DFT results

Crystal & Space group & System & Functional & Result \\
\hline
BeCaI4 & Pmn2_1 & - & r2SCAN+rVV10 & ΔE_f -1.17 eV per atom \\
MgF2 & P-31m & (11-20) surface & r2SCAN meta-GGA & surface energy per unit area 0.81 J m-2 \\
CsCuF5H & Ama2 & - & r2SCAN meta-GGA & net magnetic moment μ 0.00 μ_B/atom \\
Ru3Ta2Ti & P-3m1 & - & MACE-MPA-0 (machine-learned potential) & lowest optical phonon frequency at Γ (imaginary shown as negative) 102.2 cm⁻¹ \\
antiperovskite Ca3OPb & - & - & DFT (PBEsol) & ΔE_f -1.64 eV per atom \\
ordered W0.25Mo0.75Te1.5Se0.5 & P-6m2 & - & r2SCAN+D4 & crystal density 7.88 g/cm3; E_compound − E_competing phases 27 meV/atom \\
Ge2Ho2O7 pyrochlore & - & - & r2SCAN meta-GGA & crystal density 8.10 g/cm3; E_compound − E_competing phases -52 meV/atom \\
Y5CuPb3 & P63/mcm & (10-10) surface & DFT (PBE) & work function 3.86 eV \\